Calculated properties

crystal, symmetry, method, result
La2SbTe, Pmmn, r²SCAN+rVV10, volume of the conventional unit cell 274.2 Å³; number of atoms in the cell 8; volume per atom 34.28 Å³
Al₁₂Mg₁₂Ca₅, I-43m, r2SCAN, volume of the conventional unit cell (58 atoms) 1232 Å³; volume per atom 21.24 Å³